DFT results

Calculations on R3m MoS2(0001) on P42/nmc ZrO2(101) with r2SCAN+rVV10 with HSE06 band edges yield a valence band offset E_v(MoS2) − E_v(ZrO2) of 2.64 eV and a conduction band offset E_c(MoS2) − E_c(ZrO2) of -1.64 eV.
Calculations on Sn3Ge12Si (R3m) (-1.6% biaxial strain in the (0001) plane) with DFT-HSE06 yield an average of the two in-plane principal stresses (tension taken as positive) of -2.743 GPa.
With r2SCAN shifted to the HSE06 gap, we obtain for Ga1 Mg2 N4 Sb1 (Pmn21) a refractive index n along [100] at λ = 589 nm of 2.34, an index of refraction for b-polarized light (589 nm) of 2.27 and a refractive index for 589 nm light polarised parallel to the c-axis of 2.33.
Calculations on Zr3SnO8 (I-42m) with DFT-r2SCAN yield an electron DOS effective mass of 1.2 m0, a conduction-band effective DOS at 300 K of 3.2e+19 per cm³, an energy separation between the two lowest conduction bands of 0.55 eV, a hole effective mass of 2.5 m0, a hole DOS effective mass of 4.3 m0 and an effective density of states in the valence band at 300 K of 2.2e+20 per cm³.
Calculations on Al1 F1 O3 Sr2 (P4/nmm) with DFT-r2SCAN yield a B/G of 1.77, a compressional wave velocity of 6.50 km s⁻¹, a transverse speed of sound of 3.69 km s⁻¹, an average sound velocity of 4.11 km s⁻¹, a θ_Debye of 519 K and a glass limit of κ_lat of 1.4 W/m·K.
Calculations on Co1 Ni1 Sr1 (Imma) with DFT-r2SCAN yield a magnetic moment per atom of 0.57 μB per atom.
Calculations on Cl6 Cs3 Tl1 (P21/c) with DFT-r2SCAN yield a r2SCAN-calculated gap in the absence of spin-orbit effects of 3.11 eV.
Calculations on B2 Co1 Mo2 (Immm) with DFT-r2SCAN yield an atomic volume of 10.1 Å³/atom.
With r2SCAN+rVV10, we obtain for C7H7AsO4 (P21/c) a hull distance of 171 meV atom⁻¹, an atomization energy per atom of 4.94 eV atom⁻¹ and a D_calc of 2.04 g cm⁻³.
Calculations on As2 S1 Te2 (P-1) (at 300 K) with r2SCAN+rVV10 yield a κ_ph ∥ a of 0.98 W/m·K, a κ_lat (b axis) of 1.1 W/m·K and a κ_L along c of 0.79 W/m·K.
With r2SCAN+U, we obtain for triphylite (lithium ferrophosphate) an enthalpy of formation of -2.36 eV atom⁻¹. Experimentally, it has a formation enthalpy of -1616 kJ/mol (triphylite, 298 K).
With r2SCAN with HSE06 band edges, we obtain for the point defect V_O in lanthanum monosilicate (La2SiO5) (C2/c) (site 4e at 0 0.25 0.25) (remark: further charges may be stable) a number of unpaired electrons per defect of charge +2 of 0.00, a number of unpaired electrons per defect of charge +1 of 1 and a number of unpaired electrons per defect of charge 0 of 0.00.
With DFT-HSE06, we obtain for B1 Cu1 O2 (C2/m) an atomic volume of 11.5 Å³/atom.
Calculations on Ca3Ni2In3 (C2/m) with DFT-r2SCAN yield an ε′(633 nm) of -5.9 and an imaginary dielectric function ε_2(633 nm) of 13.
With DFT-r2SCAN, we obtain for Al2 Sr3 Zn9 (Immm) a principal component of the electric field gradient at the aluminum site of 1.39 ×10²¹ V/m², a η_Q(Al) of 0.73, a magnitude of C_Q(Al) of 4.91 MHz and a highest ν_NQR(Al) of 1.36 MHz.
With DFT-r2SCAN, we obtain for La2 Rh1 Sr1 (P63/mmc) a ratio of absorption cross-section to particle volume for a small sphere suspended in water at wavelengths of 400 to 700 nm of 24 μm²/μm³ and a ratio of absorption cross-section to particle volume for a small sphere suspended in water at wavelengths of 700 to 1350 nm of 7.6 μm²/μm³.